{"formula": "W2CrMn", "sg": "Fm-3m", "case": "on the lattice of Nb2CrMn", "xc": "SCAN", "near-Fermi-level density of states (DOS, window half-width ≈ 0.2 eV) [states/eV per atom]": 0.797, "average v_F [10⁵ m/s]": 3.604, "degree of spin polarisation around E_F [%]": 50.24, "maximum atom-resolved spin moment [μ_B]": 2.394}
{"formula": "monoclinic Al9Mg4CuSi9O36", "sg": "P2", "xc": "r²SCAN", "C11 [GPa]": 207, "C12 [GPa]": 93.4, "C13 [GPa]": 88.4, "C22 [GPa]": 189, "C23 [GPa]": 89.2, "C33 [GPa]": 216}
{"formula": "tetragonal MgCe", "sg": "P4/mmm", "xc": "r²SCAN", "L*": 79, "a*": 0.00, "CIE 1976 b* coordinate": 2, "CIELAB chroma": 2}
{"formula": "tetragonal SrHfO3", "sg": "I4/mcm", "xc": "PBEsol", "⟨ε_∞⟩": 4.485, "orientationally averaged refractive index in the long-wavelength limit": 2.118, "double refraction (n_e − n_o)": 0.034}
{"formula": "orthorhombic RhLaSi2", "sg": "Cmcm", "xc": "r2SCAN-L", "remark": "doubtful: it includes the strain energy of another functional's geometry", "ΔH_f [eV per atom]": -0.90}
{"formula": "LiCrP2O7", "sg": "P21", "case": "at 600 K", "xc": "r2SCAN+U", "phonon frequency at which cumulative κ_lat reaches 50% of the total [cm^-1]": 57, "phonon frequency at which cumulative κ_lat reaches 90% of the total [cm^-1]": 176}
{"formula": "tetragonal AlCu3Sc4", "sg": "P4/mmm", "xc": "r²SCAN", "product of resistivity and electron mean free path along the least favourable axis [×10⁻¹⁶ Ω m²]": 16.1}
{"formula": "rhombohedral RuCaF6", "sg": "R-3", "xc": "r²SCAN", "theoretical energy gap [eV]": 0.62}
{"formula": "monoclinic ordered Sn0.75Ge0.25S", "sg": "Pm", "xc": "r2SCAN and r2SCAN+rVV10", "remark": "signs depend on the cell's orientation", "electronic contribution to the Pockels coefficient r33 [pm/V]": 0.17, "electronic contribution to the Pockels coefficient r62 [pm/V]": -1.73, "electronic contribution to the Pockels coefficient r13 [pm/V]": -0.16, "electronic contribution to the Pockels coefficient r23 [pm/V]": -0.36, "electronic contribution to the Pockels coefficient r11 [pm/V]": -0.81, "electronic contribution to the Pockels coefficient r51 [pm/V]": -0.13}
{"formula": "monoclinic Bi2AgCuO4", "sg": "C2/m", "xc": "PBEsol", "remark": "doubtful", "⟨ε_∞⟩": 6.940, "orientationally averaged refractive index in the long-wavelength limit": 2.634}
{"formula": "MgSnF4", "sg": "P-1", "case": "119Sn Mössbauer spectrum", "xc": "r²SCAN", "δ(Sn) relative to CaSnO3 or SnO2 [mm/s]": 3.82, "Mössbauer quadrupole splitting of tin [mm/s]": 1.63, "V_zz at the Sn nucleus [×10²¹ V/m²]": -19.5, "electric field gradient asymmetry η at the tin nucleus": 0.23}
{"formula": "Na3Pu2SnS6", "sg": "C2/m", "xc": "r²SCAN", "magnetization [T]": 0.37, "spin polarization at the Fermi level [%]": 100}